Calculated properties

At the r2SCAN+D4 level, the (0001) surface of Ga4HfSe6 (R-3m) shows a surface ionization energy of 5.79 eV. According to r2SCAN+rVV10, Fm-3m SrO(100) on P63/mmc MoTe2(0001) has a work of separation of 0.38 J/m², a shortest distance across of 3.48 Å and an interface dipole of -0.54 eV. At the MACE-MPA-0 (machine-learned potential) level, Ti3Ni2Ga (P4/mmm) shows a lowest optical phonon at the zone centre (negative if imaginary) of 74.30 cm⁻¹. At the HSE06 level, Zr3NbAl2C2 (P3m1) (fixed Zr3NbIn2C2 cell) shows a calculated band gap of 0.00 eV. At the r2SCAN level, Sc4PS3 (Pm-3m) shows a plasma frequency of 5.54 eV, a rms Fermi velocity of 6.87 ×10⁵ m/s and a resistivity times mean free path of 11.3 ×10⁻¹⁶ Ω m². According to PET-OMAD-S (machine-learned potential), CuGa2PSe2 (I-4m2) has a bulk modulus of 72 GPa. At the r2SCAN+U+rVV10 level, Co2ClF3 (C2/m) shows a net moment of 0.08 μB/atom. At the r2SCAN+rVV10 level, Sr3Ca4Bi4 (Immm) shows a log moment slope with log volume of -0.06 and a hydrostatic bulk modulus of 33.0 GPa. At the HSE06+D3(BJ) level, CuBiSb (I4mm) (remark: doubtful: it includes the strain energy of another functional's geometry) shows an energy of formation of 0.20 eV/atom. According to r2SCAN+rVV10, the (10-11) surface of Sc3Tc (P63/mmc) (remark: perhaps lowered by a distortion) has a surface energy of 1.38 J/m2. According to r2SCAN, CsRu2As2 (I4/mmm) has a superconducting temperature at other mu star (0.10) of 0.00 K and a superconducting temperature at other mu star (0.16) of 0.00 K. At the r2SCAN level, AuWTe4 (P21/m) (spin-restricted) shows a density of 8.23 g/cm³, a cohesive energy of 3.39 eV/atom and a states at Fermi level of 0.556 per eV per atom. According to r2SCAN, LiSr3IrO6 (C2/c) has a net moment of 0.00 μB/atom. According to GLLB-SC, Ba3SrTa2O9 (P-3m1) (-1.2% biaxial strain in the (10-10) plane) has a calculated smallest direct gap of 6.281 eV. According to r2SCAN, HfNi4Ga (F-43m) has a plasma frequency of 3.17 eV, a rms Fermi velocity of 2.95 ×10⁵ m/s and a resistivity times mean free path of 15.6 ×10⁻¹⁶ Ω m². At the r2SCAN level, Nb2Si2O8(SO4) (Cc) shows a gap slope with pressure of 28.4 meV/GPa, a calculated gap slope with log volume of -1.63 eV, a calculated least direct gap slope with log volume of -1.73 eV and a hydrostatic bulk modulus of 57.3 GPa. At the TM level, CdZnPb2Sb4 (I-4) (remark: doubtful: it includes the strain energy of another functional's geometry) shows an energy of formation of 0.19 eV/atom. According to r2SCAN+SOC, p-type carriers in AgBi4F13 (I-4) (remark: The holes are so heavy that they may hop rather than move in bands, which the calculation assumes) has a highest power factor over relaxation time (300 K) of 1.8 ×10¹⁰ W/(m K² s), a highest power factor over relaxation time (600 K) of 1.2 ×10¹⁰ W/(m K² s) and a highest power factor over relaxation time (900 K) of 0.86 ×10¹⁰ W/(m K² s). At the r2SCAN+U level, a neutral O vacancy defect in La2Mo2O7 (Pnnm) (2a position, fractional coordinates 0, 0, 0, oxygen-rich environment) shows a defect formation energy of 3.96 eV. According to HSE06, GeSiTe3 (C2) has a calculated band gap of 1.65 eV. According to r2SCAN, Ir-193 Mossbauer data on Hf4Ir7Si6 (Im-3m) has a mean isomer shift against Ir metal of 0.02 mm/s. At the HSE06 level, CeH2CP2O6 (C2/m) shows a calculated band gap of 3.04 eV. According to r2SCAN, PdPt15Cu4 (P4/mmm) has a plasma frequency of 5.15 eV, a rms Fermi velocity of 4.24 ×10⁵ m/s, a resistivity times mean free path of 8.85 ×10⁻¹⁶ Ω m², a lowest plasma frequency of 4.67 eV, a highest plasma frequency of 5.37 eV and a resistivity times mean free path along best axis of 8.20 ×10⁻¹⁶ Ω m². According to r2SCAN, Y2Pd9Pt (P4/mmm) has a wavelength (dip in reflectance) of 570 nm and a reflectance (dip in reflectance) of 43 %. At the r2SCAN level, ZrVCSi (P-3m1) shows a density of states within about 0.2 eV of the Fermi level of 0.405 states/eV per atom. According to r2SCAN+SOC, ferric niobate (Cmmm) (remark: not the ground state) has a net moment of 0.83 μB/atom. According to r2SCAN+rVV10, C12H14CuN4O4 (P21) has a hole mass (along b) of 37 m_e and a hole mass (at 5° from c) of 39 m_e. According to r2SCAN, Cs2Ca(SeO3)2 (R-3m) has an energy above hull of 0.0 meV/atom, a cohesive energy of 4.13 eV/atom and a density of 4.38 g/cm³. According to r2SCAN+rVV10, Ba3TiP3 (Cmce) has a site moments (Ti) of 0.43 μB. At the r2SCAN+U level, FrEuMo2O8 (P-3m1) shows an energy above hull of 29 meV/atom, a density of 4.27 g/cm³ and a formation energy with spin-orbit coupling of -2.360 eV/atom. According to GFN1-xTB (tight binding), wurtzite indium mononitride (P63mc) ((10-10) in-plane biaxial strain of -3%) has an energy relative to the unstrained cell of 12.71 meV/atom and a mean in-plane stress, positive in tension of -3.967 GPa. According to r2SCAN+U, CdInNpBr6 (P-31c) has an electrons per atom (filled shells, Cd 4d) of 10, a band centre from the valence band top (filled shells, Cd 4d) of -8.19 eV, an electrons per atom (filled shells, In 5s) of 2.0, a band centre from the valence band top (filled shells, In 5s) of -2.38 eV, an electrons per atom (filled shells, In 5p) of 0.7 and an electrons per atom (filled shells, Np 6d) of 1.7.